DFT results

According to HSE06 hybrid DFT, the cesium sodium cadmium antimonide CsNaCd₂Sb₂ in P3̄m1 (uniaxial strain ∥ [11̄00]: -1.5%) has a calculated direct gap Eg,dir of 0.522 eV.

At the HSE06 hybrid DFT level, In_Cd in cadmium silicon phosphide chalcopyrite shows a donor level (0/+) above Ev of 1.98 eV and a donor level (0/+) below Ec of 0.03 eV.

At the HSE06 hybrid DFT level, InAlN2 in Pna21 shows a net spin moment of 0.00 μ_B/atom.

According to PET-MAD-S 1.6+D3(BJ) (machine-learned potential), HgBe4S5 in I-4m2 has a c44 of 38.65 GPa, a Poisson's ratio (Voigt–Reuss–Hill average) of 0.296, an aggregate compressional wave velocity VP of 5.966 km s⁻¹, a polycrystalline shear wave velocity of 3.210 km s⁻¹ and a Debye temperature from elastic constants of 422.7 K.

At the r2SCAN meta-GGA level, the Mg-Ga compound Mg₅Ga₆ in Cmmm shows an unscreened Drude plasma frequency ħω_p of 6.07 eV, a smallest principal Drude plasma energy ħω_p of 3.25 eV, a lowest-energy plasmon of 13.23 eV, an absorptance averaged over the solar spectrum in the opaque limit of 34 %, a luminous transmittance of a 10 nm thick film of 13 % and a hyperbolic bandwidth of 0.34 eV.

According to PBEsol with spin–orbit coupling, the indium bismuth telluride In₂BiTe in R3̄m has a Tc (μ* = 0.10) of 3.5 K and a Tc (μ* = 0.16) of 2.0 K.

According to r2SCAN meta-GGA, Ba3Rh3In in Cmcm has a L* of 76, an a* value of 1, a CIE 1976 b* coordinate of -1 and a CIELAB chroma C* of 2.

At the r2SCAN meta-GGA level, CdTh(AsO₄)₂ in I4̄m2 shows an energy above the ground-state hull of 6 meV/atom, a cohesive energy Ec of 5.08 eV/atom, a ρ of 6.23 g/cc and a DFT+SOC formation energy of -2.127 eV/atom. In experiments on Cd0.5Th0.5AsO4 (alloy, zircon, I41/amd), the density is 6.287 g/cm³ (X-ray density from lattice constants).

According to r2SCAN+rVV10, C₁₂H₂₄MgO₂ in P1̄ has a first-order pressure coefficient of the electronic gap of 270 meV/GPa, a calculated slope of Eg versus the natural logarithm of volume of -3.44 eV, a calculated logarithmic volume derivative of the minimum direct bandgap of -3.12 eV and a bulk modulus of 12.7 GPa.

According to r2SCAN meta-GGA, the (210) surface of NbRhSi in Pnma (ending in Si over Nb) has an outward relaxation of surface Si atoms relative to the slab center of 0.01 Å.

According to r2SCAN meta-GGA, the Mg-Ag-Ga compound Mg₃AgGa in C2/m has an interband part of Im ε(ω) at a photon energy of 3 eV of 6.7 and an interband part of Im ε(ω) at a photon energy of 5 eV of 1.5.

According to r2SCAN meta-GGA, PdAu2Sn6 in C2/m has a min. internuclear distance of 2.707 Å.

According to DFT-LDA, the vanadium selenide V₃Se₂ in I4/mmm (fixed V₃S₂ cell) has a D(E) averaged from about 0.2 eV below to about 0.2 eV above EF of 0.625 states/eV per atom.

At the r2SCAN+rVV10 with HSE06 band edges level, the CdTe(110)/GeS(001) interface shows a band offset VBM(film) − VBM(substrate) of -0.24 eV and a band offset CBM(film) − CBM(substrate) of -0.64 eV.

At the GFN1-xTB (tight binding) level, Ga₅BN₆ in P3m1 shows a softest optical mode frequency at q = 0 (negative if unstable) of 54.91 1/cm.

According to r2SCAN+U, LuTiO₃ perovskite (remark: without LO-TO splitting) has a highest Γ-point phonon frequency of 642 1/cm.